When a sulfur-on-aluminum antisite in tetragonal aluminium sulfide (16h position, fractional coordinates 0, 0.02, 0.67, optimal growth conditions for forming this defect) is calculated with r2SCAN with HSE06 band edges, the E_form (EF at midgap) is 1.74 eV.
When K on Ba's site in BaPd(SO4)2 in C2/m (in the growth that favours it most) is calculated with r2SCAN with HSE06 band edges (remark: further charges may be stable), the E_form (EF at midgap) is 0.04 eV.
When Be on Si's site in BeSiP2 in I-42d (in the growth that favours it most) is calculated with r2SCAN with HSE06 band edges (remark: further charges may be stable), the E_form (EF at midgap) is 1.15 eV.
We ran r2SCAN with HSE06 band edges on a hydrogen interstitial in KTP-type rubidium titanyl phosphate (in the growth regime where the defect forms most readily) and found that its E_form (EF at midgap) is 0.16 eV.
We ran r2SCAN+rVV10 with HSE06 band edges on Bi vacancy in AgBi2Se3Cl in P21/m (site 2e at 0.19 0.25 0.93, in the growth that favours it most) and found that its E_form (EF at midgap) is 1.21 eV.
We ran r2SCAN with HSE06 band edges on an indium dopant on a carbon site in C1 N4 Si2 in Aea2 (assuming phase equilibrium with the bulk decomposition products) (remark: further charges may be stable) and found that its E_form (EF at midgap) is 4.26 eV.
We ran r2SCAN with HSE06 band edges on an oxygen-on-fluorine antisite in Ba1 C2 Ca2 F2 O6 in Cmcm (in the growth regime where the defect forms most readily) and found that its E_form (EF at midgap) is 0.57 eV.
When a fluorine dopant on a selenium site in Cd2 S1 Se2 Zn1 in Cmc2_1 (in the growth regime where the defect forms most readily) is calculated with r2SCAN+rVV10 with HSE06 band edges, the E_form (EF at midgap) is 0.81 eV.
We ran r2SCAN+rVV10 with HSE06 band edges on Te on Cd's site in MgCdTe2 in Pmn21 (in the growth that favours it most) and found that its E_form (EF at midgap) is 1.58 eV.
When a zirconium vacancy in rubidium zirconium phosphate (RbZr2(PO4)3) in R-3c (in the growth regime where the defect forms most readily) is calculated with r2SCAN with HSE06 band edges, the E_form (EF at midgap) is 5.13 eV.
When a tantalum dopant on an aluminum site in w-aluminum nitride (in the growth regime where the defect forms most readily) is calculated with r2SCAN with HSE06 band edges, the E_form (EF at midgap) is 2.18 eV.
We ran r2SCAN with HSE06 band edges on La on Hg's site in Cu2HgSnS4 in I-42m (in the growth that favours it most) and found that its E_form (EF at midgap) is 1.40 eV.